Calculated properties

Sc2Sb2STe5, sheet by rev-vdW-DF2 (remark: doubtful) -> ionization potential 5.24 eV
PbIn2S4 [Pnma], (100) surface, ending in Pb over S, from the bulk band edges by HSE06 -> surface ionization potential 5.67 eV
sodium triniobate(101) slab [Ibam, no. 72], terminated by half a layer of O, with O beneath, from the bulk band edges by r²SCAN -> surface ionization potential 8.09 eV
silver(III) oxide(010) slab [Fdd2, no. 43], O-terminated, with Ag beneath, from the bulk band edges by HSE06 -> surface ionization potential 7.56 eV